Computed values

[r²SCAN] Th4CdGa3 in Imm2: cell volume V (Z = 2) = 426.1 Å³
[r²SCAN] Tl₂Ge(BO₃)₂ in R-3m: cell volume V (hexagonal axes) = 455.1 Å³, number of atoms in the cell = 33, volume per atom = 13.79 Å³